Computed values

## Sc3NiAu2 in P-3m1
PBEsol results
E_form: -0.69 eV per atom

## Hg3Zn3S4Se2 in P3m1, -0.75% uniaxial strain along [11-20]
r2SCAN results
strain energy per atom: 0.250 meV atom⁻¹
uniaxial normal stress (compression negative): -0.417 GPa

## TiGeO4 in P21/c, Sb_{Ge}
r2SCAN with HSE06 band edges results
remark: further charges may be stable
full width at half maximum of the emission band at 300 K for hole capture at charge 0: 0.58 eV

## gadolinium silver tin sulfide (Gd3AgSnS7) in P63
r2SCAN results
zz component of the Sn electric-field-gradient tensor in its principal axis system: -3.50 ×10²¹ V/m²
(Vxx − Vyy)/Vzz at the Sn site: 0.00

## zinc tin arsenide in P-4m2
r2SCAN+rVV10 results
net magnetization: 0.00 μB/atom

## barium lanthanum indium selenide (BaLa2In2Se7) in Pbam
PBEsol results
calculated bandgap energy: 0.63 eV

## GaS on antimonene
r2SCAN+rVV10 results
E_bind: 11.08 meV/Å^2
interlayer distance d: 3.684 Å
interface dipole: -0.072 eV

## potassium lithium zirconium oxide (KLi6ZrO6) in R-3m
r2SCAN results
calculated bandgap energy: 0.00 eV

## AgAlSiSe4 in I-4, Se_{Al}
r2SCAN+rVV10 with HSE06 band edges results
remark: further charges may be stable
PL band width W(300 K) for electron capture by the 0 state: 0.34 eV

## SrMgZnF6 in P-31c
r2SCAN results
highest polar LO phonon frequency: 529 1/cm

## scandium carbide (Sc4C3) in I-43d
r2SCAN results
root-mean-square displacement of Sc along one axis at 298 K: 0.067 Å
root-mean-square displacement of C along one axis at 298 K: 0.085 Å

## Pd6Sn2Se in P-62m
r2SCAN results
bulk elastic modulus: 140 GPa

## zirconium zinc arsenide (Zr6ZnAs2) in P-62m
r2SCAN results
occupation n_4d per Zr atom: 3.2
Zr 4d-band center vs. EF (occupied states): -1.50 eV
occupation n_3d per Zn atom: 9.9
Zn 3d-band center vs. EF (occupied states): -7.17 eV
occupation n_4s per As atom: 1.5
As 4s-band center vs. EF (occupied states): -11.53 eV

## copper cadmium aluminum sulfide (CuCdAlS3) in Cm
r2SCAN results
E_form: -0.89 eV per atom

## ZrSiAs in P4/nmm
r2SCAN results
average Bader volume per Zr atom: 13.5 Å^3
average Bader volume per Si atom: 18.4 Å^3
average Bader volume per As atom: 22.6 Å^3

## Rh2CuAl8 intermetallic in C2/m, Ge_{Al} (13-fold site), site fraction 1/24
LDA results
electronic DOS in a window of about ±0.4 eV centered on the Fermi energy: 0.279 states/eV per atom

## Cu2VCl6 in R3
r2SCAN+D3(BJ) results
theoretical density: 3.439 g/cm^3
mean nearest-neighbor separation: 2.216 Å
unit cell dimension a: 6.175 Å
c lattice constant: 17.14 Å
V-site bond length averaged over the 6 nearest neighbours: 2.349 Å

## CuAuGa2Se4 in I-42m
HSE06 results
calculated bandgap energy: 0.43 eV

## AlPSiS, V_{Si}× in a sheet, 48-atom host supercell
r2SCAN results
remark: doubtful
EA: 5.60 eV

## strontium calcium oxide (Sr3Ca2O5) in R-3m
r2SCAN results
atomic volume: 15.8 A^3/atom

## cubic SrHg(111) on a tetragonal Ta5Si3(101) substrate
r2SCAN+rVV10 results
work of separation W_sep: 2.07 J/m2
shortest nearest-neighbour distance across the interface: 2.76 Å
ΔΦ (film relative to the substrate): -1.24 eV

## Y4Pd12Zn intermetallic in Im-3m
r2SCAN results
Y 4d partial density of states at the Fermi level per eV per Y atom: 0.18
Pd 4d partial density of states at the Fermi level per eV per Pd atom: 0.039
Zn 3d partial density of states at the Fermi level per eV per Zn atom: 0.007

## thallium barium lanthanum oxide (Tl2BaLa2O7) in P42/mnm
r2SCAN results
theoretical density: 7.91 g/cm^3
energy above the lowest-energy combination of other phases: 47 meV atom⁻¹
cohesive energy: 5.14 eV per atom

## Ru2Sn3 in Pcca, 99Ru Mössbauer spectrum
r2SCAN results
average isomer shift relative to Ru metal: -0.70 mm/s